Calculated properties

| Formula | Space group | Theory | Remark | Result |
|---|---|---|---|---|
| WOsBe | Pnma | DFT (r2SCAN) | - | conventional cell volume 151.2 Å³; number of formula units Z 4 |
| K2Sc6Te9 | P-3m1 | r2SCAN+rVV10 | - | conventional cell volume (68 atoms) 2053 Å³ |
| L12 MnPt3 | Pm-3m | DFT-LDA | - | unit-cell volume (Z = 1) 56.55 Å³ |
| AuPbBi | P3m1 | DFT (r2SCAN) | doubtful: it relaxed to a cell whose proportions differ from the given one's by over 8% | volume of the unit cell (Z = 1) 89.84 Å³ |
| Na2TiMoO6 | R3 | DFT (r2SCAN) | - | unit cell volume (hexagonal axes) 338.4 Å³; number of atoms in the cell 30 |
| W5B21 | P63/m | LAK | - | unit-cell volume (Z = 2) 447.7 Å³ |
| Al2B4AsP3Sb2 | Cm | PET-OMAD-S (machine-learned potential) | - | unit cell volume (Z = 2) 405.6 Å³; volume per atom 16.90 Å³ |
| InS | Pnnm | r2SCAN+rVV10 | - | volume of the unit cell 189.2 Å³; number of formula units Z 4; volume per atom 23.65 Å³ |